DFT results

ZrNb₂N in P4/nmm / GGA-PBEsol / unit cell volume (Z = 2) 119.9 Å³ / volume per atom 14.99 Å³
LaIn₃ in R3̄m / r²SCAN / unit cell volume (hexagonal axes) 325.1 Å³ / number of formula units Z 3 / volume per atom 27.09 Å³
TiNb₂Mo₃ in Cmm2 / PET-MAD-S 1.6 (machine-learned potential) / unit cell volume (12 atoms) 200.4 Å³
CdO in Fm-3m / rev-vdW-DF2 / unit cell volume (Z = 4) 106.7 Å³ / volume per atom 13.34 Å³
Co₂Se₂ICl in Pmm2 / r2SCAN+rVV10 / unit cell volume (6 atoms) 128.5 Å³ / volume per atom 21.42 Å³
Mg₂YB₆ in Cmmm / PET-OMat-S (machine-learned potential) / unit cell volume (Z = 2) 189.4 Å³
MgCdGe₂As₄ in I4̄ / LDA / unit cell volume 393.6 Å³ / number of formula units Z 2 / volume per atom 24.60 Å³
6H-zinc monosulfide / SevenNet-l3i5+D3(BJ) (machine-learned potential) / unit cell volume 234.1 Å³ / number of atoms in the cell 12